First-principles data

1. NF3(11-21) (P6_3mc, No. 186): r2SCAN+rVV10 surface energy σ 0.10 J/m2